DFT results

monoclinic C10H8Cl2N2O2 (Cc, #9) by r2SCAN+rVV10 → energy separation between the two highest valence bands 0.00 eV
cubic potassium tantalum oxide (Pm-3m, #221), gap: G0W0, wavelength: 193, period: 100, width: 30, height: 150 by Meep, on r2SCAN with the gap of G₀W₀@r2SCAN → WGP ER (λ = 193 nm) 35.7 dB, wire-grid transmittance T at λ = 193 nm 27 %
orthorhombic GaZr6N4 (Cmcm, #63) by r2SCAN → modulus of rigidity (G) 106 GPa, Young's modulus E 269 GPa
rhombohedral In2GaVO6 (R3, #146) by r2SCAN+U → electron effective mass 0.34 mₑ
rhombohedral SrHfAs2 (10-14) surface (R-3m, #166) by r2SCAN+rVV10 → WF 3.79 eV
A15 Mo3Al (Pm-3n, #223), Ru substituting for Mo (RuMo), 1 of 24 replaced by HSE06 → substitution energy 0.03 eV
tetragonal HfZrGe2O8 (I-4m2, #119), temperature: 300 K by r2SCAN → phononic part of the thermal conductivity for heat flow along the crystallographic a axis 11 W/mK, κL along b 11 W/mK, κL along c 12 W/mK
cubic ordered In0.875Al0.125As (F-43m, #216), In-on-Al antisite defect (InAl), in the growth limit that most favours this defect by r2SCAN+rVV10 with HSE06 band edges (remark: Its formation energy is below zero at every Fermi level, so either the crystal takes up this defect in bulk, or a competing phase that would limit it isn't listed) → defect formation energy of the 0 charge state for EF at the valence band edge -0.17 eV
tetragonal Ir2ZnIn (P4/mmm, #123) by r2SCAN → density of states at the Fermi energy including spin-orbit interaction 0.26 per eV per atom
orthorhombic ordered Sn0.75Ge0.25 (Pmn2_1, #31), temperature: 300, bands: hse06, doping: 20 by Boltzmann transport with scattering in proportion to the density of states (r2SCAN's bands fitted to HSE06's, with spin-orbit coupling) → thermoelectric power for 10²⁰ electrons/cm³ at 300 K assuming a relaxation time inversely proportional to the density of states -2 μV K⁻¹, p-type Seebeck coefficient S (10²⁰ cm⁻³, 300 K, DOS-proportional scattering) 21 μV K⁻¹
triclinic scandium thiophosphate (P-1, #2) by HSE06+D3 → electron effective mass 1.01 mₑ
cubic ordered Ga0.875Al0.125Sb (F-43m, #216) by r2SCAN+rVV10 → αV/3 at 100 K 3.2 10⁻⁶/K, αV/3 at 200 K 5.6 10⁻⁶/K, αV/3 at 300 K 6.3 10⁻⁶/K, αV/3 at 400 K 6.5 10⁻⁶/K, αV/3 at 500 K 6.7 10⁻⁶/K, αV/3 at 700 K 6.8 10⁻⁶/K
hexagonal LuAgSi (P-62m, #189), free holes by HSE06 + spin-orbit coupling → Seebeck coefficient (1e+18 cm⁻³ doping, 300 K) -17 μV K⁻¹, Seebeck coefficient (1e+19 cm⁻³ doping, 300 K) -17 μV K⁻¹, Seebeck coefficient (1e+20 cm⁻³ doping, 300 K) -14 μV K⁻¹, Seebeck coefficient (1e+21 cm⁻³ doping, 300 K) 36 μV K⁻¹
monoclinic Y(OH)2Cl (P2_1/m, #11) by r2SCAN+rVV10 shifted to the HSE06 gap → refractive index at 589 nm nearly parallel to a* 1.79, nb(589 nm) 1.84, n(589 nm) at 6° from c 1.85
ZnAlAsS (R3m), Zn vacancy by r2SCAN with HSE06 band edges (remark: further charges may be stable) → 0–0 transition energy for electron capture starting from charge state -1 1.13 eV, relaxation energy for electron capture in charge state -1 0.58 eV, ⟨ħω⟩ (e⁻ capture, initial q = -1) 31 meV, lower bound on the Huang–Rhys factor S for electron capture in charge state -1 18.7, classical electron capture barrier for charge state -1 0.13 eV, emission peak energy for radiative electron capture in charge state -1 0.54 eV
orthorhombic MgY2Ag (Amm2, #38) by PET-OMat-S (machine-learned potential) (remark: without LO-TO splitting) → highest-frequency Γ mode without LO–TO splitting 241 cm⁻¹